r2SCAN+SOC run on (110)-oriented ordered Ta0.8Nb0.2Ir surface [P4/mmm], 8.1 Å thick film (remark: doubtful: it includes the strain energy of another functional's geometry) finished: γ_surf = 3.1 J/m2
Meep, on r2SCAN run on Ca3Bi2V3O14 [P-1] finished: ER of the wire-grid polarizer (WGP) at 365 nm = 1.9 dB, 365 nm transmittance as a wire-grid polarizer = 92 %
rVV10 run on SiSe2 [P-3m1], +1.5% biaxial strain in the (0001) plane (remark: doubtful: the gap is so narrow that the bands may be inverted) finished: directional harmonic mean hole mass ⟨1/m_h*⟩⁻¹ = 0.793 mₑ
PBEsol+DMFT run on K2NbRuO6 [P4/mmm] finished: largest local d moment surviving at long times in the paramagnet = 2.000 Bohr magnetons, largest instantaneous d-shell moment m_inst = 2.418 Bohr magnetons